{"compound": "GaGe2SbTe6", "space_group": "R3", "system": "temperature: 300", "method": "Boltzmann equation in PET-MAD, on a structure that the potential relaxed and DFT didn't", "mean lattice thermal conductivity at 300 K by the Boltzmann equation in a learned potential [W/(m K)]": 1.03, "lattice thermal conductivity in its best direction at 300 K by the Boltzmann equation in a learned potential [W/(m K)]": 1.23, "lattice thermal conductivity in its worst direction at 300 K by the Boltzmann equation in a learned potential [W/(m K)]": 0.64, "ratio of the best direction's lattice thermal conductivity to the worst's at 300 K by the Boltzmann equation in a learned potential": 1.92, "mean lattice thermal conductivity with one isotope of each element at 300 K by the Boltzmann equation in a learned potential [W/(m K)]": 1.04, "mean width of the phonons, as a share of their frequency, at 300 K by the Boltzmann equation in a learned potential [%]": 5.90}
{"compound": "KTlNd2Te4", "space_group": "P2/m", "system": "temperature: 300", "method": "Boltzmann equation in PET-OMat, on a structure that the potential relaxed and DFT didn't", "mean lattice thermal conductivity at 300 K by the Boltzmann equation in a learned potential [W/(m K)]": 0.77, "lattice thermal conductivity in its best direction at 300 K by the Boltzmann equation in a learned potential [W/(m K)]": 0.90, "lattice thermal conductivity in its worst direction at 300 K by the Boltzmann equation in a learned potential [W/(m K)]": 0.54, "ratio of the best direction's lattice thermal conductivity to the worst's at 300 K by the Boltzmann equation in a learned potential": 1.67, "mean lattice thermal conductivity with one isotope of each element at 300 K by the Boltzmann equation in a learned potential [W/(m K)]": 0.78, "mean width of the phonons, as a share of their frequency, at 300 K by the Boltzmann equation in a learned potential [%]": 4.01}
{"compound": "Mg3In2As4", "space_group": "P-3m1", "system": "temperature: 300", "method": "Boltzmann equation in PET-MAD, on a structure that the potential relaxed and DFT didn't", "mean lattice thermal conductivity at 300 K by the Boltzmann equation in a learned potential [W/(m K)]": 1.33, "lattice thermal conductivity in its best direction at 300 K by the Boltzmann equation in a learned potential [W/(m K)]": 1.71, "lattice thermal conductivity in its worst direction at 300 K by the Boltzmann equation in a learned potential [W/(m K)]": 0.57, "ratio of the best direction's lattice thermal conductivity to the worst's at 300 K by the Boltzmann equation in a learned potential": 3.01, "mean lattice thermal conductivity with one isotope of each element at 300 K by the Boltzmann equation in a learned potential [W/(m K)]": 1.35, "mean width of the phonons, as a share of their frequency, at 300 K by the Boltzmann equation in a learned potential [%]": 6.70}
{"compound": "Ge5Si7As2", "space_group": "P3m1", "system": "temperature: 300", "method": "Boltzmann equation in PET-MAD, on a structure that the potential relaxed and DFT didn't", "mean lattice thermal conductivity at 300 K by the Boltzmann equation in a learned potential [W/(m K)]": 46.57, "lattice thermal conductivity in its best direction at 300 K by the Boltzmann equation in a learned potential [W/(m K)]": 67.09, "lattice thermal conductivity in its worst direction at 300 K by the Boltzmann equation in a learned potential [W/(m K)]": 5.52, "ratio of the best direction's lattice thermal conductivity to the worst's at 300 K by the Boltzmann equation in a learned potential": 12.15, "mean lattice thermal conductivity with one isotope of each element at 300 K by the Boltzmann equation in a learned potential [W/(m K)]": 54.81, "mean width of the phonons, as a share of their frequency, at 300 K by the Boltzmann equation in a learned potential [%]": 0.27}
{"compound": "CaAs2O6", "space_group": "P63/mcm", "system": "temperature: 300", "method": "Boltzmann equation in PET-MAD, on a structure that the potential relaxed and DFT didn't", "mean lattice thermal conductivity at 300 K by the Boltzmann equation in a learned potential [W/(m K)]": 19.22, "lattice thermal conductivity in its best direction at 300 K by the Boltzmann equation in a learned potential [W/(m K)]": 24.36, "lattice thermal conductivity in its worst direction at 300 K by the Boltzmann equation in a learned potential [W/(m K)]": 8.95, "ratio of the best direction's lattice thermal conductivity to the worst's at 300 K by the Boltzmann equation in a learned potential": 2.72, "mean lattice thermal conductivity with one isotope of each element at 300 K by the Boltzmann equation in a learned potential [W/(m K)]": 19.36, "mean width of the phonons, as a share of their frequency, at 300 K by the Boltzmann equation in a learned potential [%]": 0.81}
{"compound": "TaV3P4O20", "space_group": "P2/c", "system": "temperature: 300", "method": "Boltzmann equation in PET-MAD, on a structure that the potential relaxed and DFT didn't", "mean lattice thermal conductivity at 300 K by the Boltzmann equation in a learned potential [W/(m K)]": 6.15, "lattice thermal conductivity in its best direction at 300 K by the Boltzmann equation in a learned potential [W/(m K)]": 8.00, "lattice thermal conductivity in its worst direction at 300 K by the Boltzmann equation in a learned potential [W/(m K)]": 2.88, "ratio of the best direction's lattice thermal conductivity to the worst's at 300 K by the Boltzmann equation in a learned potential": 2.78, "mean lattice thermal conductivity with one isotope of each element at 300 K by the Boltzmann equation in a learned potential [W/(m K)]": 6.16, "mean width of the phonons, as a share of their frequency, at 300 K by the Boltzmann equation in a learned potential [%]": 1.23}
{"compound": "BaCdSnP2", "space_group": "Cc", "system": "temperature: 300", "method": "Boltzmann equation in PET-MAD, on a structure that the potential relaxed and DFT didn't", "mean lattice thermal conductivity at 300 K by the Boltzmann equation in a learned potential [W/(m K)]": 3.28, "lattice thermal conductivity in its best direction at 300 K by the Boltzmann equation in a learned potential [W/(m K)]": 3.65, "lattice thermal conductivity in its worst direction at 300 K by the Boltzmann equation in a learned potential [W/(m K)]": 3.03, "ratio of the best direction's lattice thermal conductivity to the worst's at 300 K by the Boltzmann equation in a learned potential": 1.20, "mean lattice thermal conductivity with one isotope of each element at 300 K by the Boltzmann equation in a learned potential [W/(m K)]": 3.31, "mean width of the phonons, as a share of their frequency, at 300 K by the Boltzmann equation in a learned potential [%]": 2.14}